Simulation summary

orthorhombic EuGa₂Ir [Cmcm] by r²SCAN → magnitude of C_Q(Ga) 31.3 MHz, highest-frequency Ga NQR line 15.7 MHz
rhombohedral Ag₂Pd₃Sn₂ [R3m] by PET-OMAD-S (machine-learned potential) → lowest zone-center optical phonon frequency (negative if imaginary) 51.55 cm⁻¹
CaLa3Ga4 [P4/mmm] by r²SCAN → 450 nm reflectance 66 %, 550 nm reflectance 67 %, 633 nm reflectance 63 %, 650 nm reflectance 62 %
tetragonal CrFeMn [I4mm] by r²SCAN → ⟨q_Bader⟩(Cr) 0.30 e, ⟨q_Bader⟩(Mn) 0.03 e, ⟨q_Bader⟩(Fe) -0.32 e
monoclinic Bi₂PbSe₂Te₂ [P2/m], -3% uniaxial strain parallel to [100] by HSE06 → calculated electronic band gap 0.7 eV
tetragonal PbSnTe₂ [P4/mmm] by r²SCAN+rVV10 with the gap of HSE06, with independent particles → thin-film extinction coefficient (k) at λ = 248 nm 2.03, real part of the film's complex refractive index at 248 nm 0.53
trigonal Bi₂Pb₅Se₈ [P3̄m1] by r²SCAN+rVV10 → formation energy relative to the convex hull 4 meV/atom, cohesive energy 3.40 eV/atom, mass per unit volume 7.98 g/cm^3, formation energy per atom including spin-orbit coupling -0.485 eV/atom
cubic inverse Heusler Mn₂RhSn [F4̄3m] by r²SCAN → net spin magnetic moment including spin–orbit interaction 0.26 μB per formula unit
cubic CuS₈Zr₄ [F4̄3m] by r²SCAN → 3d-projected electron count per Cu site in the occupied bands 9.7, occupied Cu 3d band center relative to the Fermi level -2.48 eV, 4d-projected electron count per Zr site in the occupied bands 2.7, 3p-projected electron count per S site in the occupied bands 4.6, occupied S 3p band center relative to the Fermi level -3.99 eV
orthorhombic C₂F₂₁Hf₆N₄Rb [Fmm2] by r²SCANh (remark: without LO-TO splitting) → highest phonon wavenumber at q = 0 (without LO–TO splitting) 2314 cm⁻¹
In2BAlSb4 [Pm] by PET-MAD-S 1.6 (machine-learned potential) → bulk modulus B 51 GPa
Ti10CuSb5 [C2] by HSEsol → DOS within ~0.4 eV of E_F 0.525 states/eV per atom
SrCo(PO4)2 [C2/m] by r²SCAN+U → ⟨q_Bader⟩(Sr) 1.73 e, ⟨q_Bader⟩(Co) 1.80 e, ⟨q_Bader⟩(P) 3.87 e, ⟨q_Bader⟩(O) -1.41 e
monoclinic Cl₆Pb₂Pd [P2₁/c] by r²SCAN+rVV10 shifted to the HSE06 gap → long-wavelength index of refraction 2.17, electronic dielectric constant 4.72, real refractive index (589 nm) 2.29, long-wavelength Δn 0.061, birefringence value (Δn) at λ = 589 nm 0.108, Abbe value 9.4
rhombohedral Cd₂Hg₅Te₇ [R3m] by MACE-MPA-0 (machine-learned potential) (remark: without LO-TO splitting) → highest phonon wavenumber at q = 0 (without LO–TO splitting) 140 cm⁻¹
tetragonal CuGaLaRhSn [P4/nmm] by r²SCAN → Sn 5s PDOS at E_F (states/eV/Sn atom) 0.038, Sn 5p PDOS at E_F (states/eV/Sn atom) 0.35
orthorhombic Ag₂Cu₄Pt [Imm2], +1.2% uniaxial strain parallel to [100] by PET-OMAD-S (machine-learned potential) → mean atomic volume 13 Å3/atom
Bi2MgO6 [P42/mnm] by r²SCAN → lattice thermal conductivity along the most conductive direction at 300 K (BTE, r2SCAN) 13.92 W m⁻¹ K⁻¹, ratio of polycrystalline to single-crystal lattice thermal conductivity for 50 nm grains at 300 K in r2SCAN 42.8 %
a-SiO₁.₈₅N₀.₁ by r²SCAN+rVV10 (remark: a learned potential made the glass; the cells have voids) → harmonic phonon specific heat at 500 K 0.968 J/(g K), harmonic phonon specific heat at 600 K 1.04 J/(g K)
PtSSe on WSi2N4 by r²SCAN+rVV10 with HSE06 band edges → conduction band step from WSi₂N₄ to PtSSe -0.904 eV
triclinic Li₂MnNpO₆ [P1] by r²SCAN+U → net magnetic moment μ 0.4 μB per atom
monoclinic C₄H₃KN₂O₄ [C2/c] by HSE06 → calculated electronic band gap 4.1 eV
zinc-blende AlP [F-43m], +1.2% uniaxial strain along [111] by LDA → ε_s 11 [observed: unstrained AlP (zincblende, F-43m): static permittivity 9.8]
Pd3Sn2Sb [Cmcm] by r²SCAN → formation energy -0.5 eV/atom
monoclinic Ac₂PuRb₃S₆ [C2/m] by r²SCAN+rVV10 → net magnetic moment μ 0.0 μB per atom
MgHg2Zn2Se5 [I-4m2] by PBEsol → lowest zone-center optical phonon frequency (negative if imaginary) 17.37 cm⁻¹
AlO(OH) [Cmc21] by r²SCAN+rVV10 and r²SCAN → electron Fröhlich parameter α_e 1.74, binding energy of the electron polaron 193 meV, electron-polaron mass m_pol 0.63 mₑ, hole Fröhlich parameter α_h 3.50, hole-polaron binding energy E_b 405 meV, average energy of the polar longitudinal-optic modes 109 meV
HfTi2Pt4Sb4 [I-42m], (001) surface, ending in half a plane of HfSb2 over 2 Pt, from the bulk band edges by HSE06 → surface ionization energy 4.8 eV
tetragonal Nb₂Rh₂Ti₃ [I4/mmm] by r²SCAN → imaginary part of the interband dielectric function at 3 eV 19, imaginary part of the interband dielectric function at 5 eV 12
tetragonal Cl₆Fe₄O₁₀PbSr₆ [P4/mmm] by r²SCAN+U → highest magnetic moment on any atom 3.78 μ_B, net magnetization 0.00 T, ferromagnetic stabilization energy relative to the lowest competing magnetic order -298 meV per magnetic atom
tetragonal Ba₆HORb₂Sb₅ [I4/mcm] by r²SCAN+rVV10 → per-axis rms displacement of Rb atoms from equilibrium at 0 K 0.057 angstrom, per-axis rms displacement of Ba atoms from equilibrium at 0 K 0.043 angstrom, per-axis rms displacement of Sb atoms from equilibrium at 0 K 0.044 angstrom, per-axis rms displacement of O atoms from equilibrium at 0 K 0.066 angstrom, per-axis rms displacement of H atoms from equilibrium at 0 K 0.183 angstrom
rhombohedral MoO₁₂Y₆ [R3̄], calculated at 600 K by r²SCAN → a-axis phonon thermal conductivity κ_ph 2.0 W m⁻¹ K⁻¹, lattice thermal conductivity along the b axis 2.0 W m⁻¹ K⁻¹, lattice thermal conductivity along the c axis 2.5 W m⁻¹ K⁻¹